First-principles data

Q: What does DFT-r2SCAN give for YHgPb2 [P4/mmm]?
A: The small-sphere absorption in water over the 400–700 nm range is 15 μm²/μm³ and the small-sphere absorption in water over the 700–1350 nm range is 3.4 μm²/μm³.

Task: estimate the DFT-r2SCAN result for TiCoAl [Pnma].
Answer: Ti 3d orbital occupancy per atom 2.9, normalized first moment of the occupied Ti 3d projected density of states about E_F -2.06 eV, Co 3d orbital occupancy per atom 8.0, normalized first moment of the occupied Co 3d projected density of states about E_F -1.99 eV, Al 3p orbital occupancy per atom 2.5 and normalized first moment of the occupied Al 3p projected density of states about E_F -3.35 eV

Q: What does Boltzmann equation in r2SCAN give for Zr3Al2O [P4_132]?
A: The ratio of coherence conductivity κ_c to total lattice thermal conductivity κ_L at 300 K (BTE with the r2SCAN functional) is 1.68 % and the mean phonon Γ/ω at 300 K (r2SCAN BTE) is 0.50 %.

Task: estimate the DFT-HSE06 result for W2Cr(110) [I4/mmm] (10.8 Å film).
Answer: work function Φ 4.9 eV

Task: estimate the DFT-r2SCAN result for TiZn [P4/mmm].
Answer: small-sphere absorption in water over the 400–700 nm range 15 μm²/μm³ and small-sphere absorption in water over the 700–1350 nm range 6.0 μm²/μm³

Task: estimate the DFT-r2SCAN result for BaLaCo4As4 [P4/mmm].
Answer: shortest Co–As bond length 2.31 angstrom, shortest La–As bond length 3.23 angstrom and shortest Ba–As bond length 3.44 angstrom

Task: estimate the r2SCAN+rVV10 result for Y5Bi4As [I4/mmm].
Answer: real part of the dielectric function at 633 nm 9.2 and imaginary part of the dielectric constant at a wavelength of 633 nm 12

Task: estimate the r2SCAN+rVV10 result for Cu(001)/orthorhombic perovskite-structured LaScO3(001).
Answer: film–substrate separation 1.69 angstrom

Task: estimate the r2SCAN+rVV10 result for C6H11N3O3 [P2_1].
Answer: modulus of elasticity in shear 6.7 GPa, Young's modulus E 17.6 GPa, negative ratio of transverse to axial strain 0.32, volumetric mass density 1.41 g/cc, bulk modulus 15.3 GPa and A_U 1.1

Task: estimate the GFN1-xTB (tight binding) result for GeBi4Te7 [P-3m1] (-2.4% uniaxial strain along [11-20], other dimensions held).
Answer: lowest q = 0 optical phonon frequency ν_opt (minus sign if imaginary) -147.6 1/cm

Q: What does DFT-r2SCAN give for Ba3Ge2Si2 [C2/m]?
A: The main component V_zz of the EFG tensor at Ge is -5.90 ×10²¹ V/m², the electric field gradient asymmetry η at the germanium nucleus is 0.67, the magnitude of C_Q(Ge) is 27.9 MHz, the frequency of the uppermost Ge NQR line is 4.48 MHz, the main component V_zz of the EFG tensor at Si is 3.78 ×10²¹ V/m² and the electric field gradient asymmetry η at the silicon nucleus is 0.20.

Q: What does DFT-r2SCAN give for CaAgP [P6_3/mmc]?
A: The volumetric mass density is 4.743 g/cc, the average nearest-neighbor distance ⟨d_NN⟩ is 2.716 angstrom, the cell parameter a is 4.322 angstrom, the lattice parameter c is 7.745 angstrom and the avg. NN distance at the P site (10 neighbors) is 3.031 angstrom.